With DFT-r2SCAN, we obtain for VNi2 on AlN(000-1) an interface energy of 2.62 J/m².